[r²SCAN+rVV10 with HSE06 band edges] rhombohedral CaCN2 (01-12)/orthorhombic AlInN2 (100) [wurtzite (11-20)] heterojunction: VBO (CaCN2 relative to AlInN2) = -0.73 eV, CBO (CaCN2 relative to AlInN2) = 1.61 eV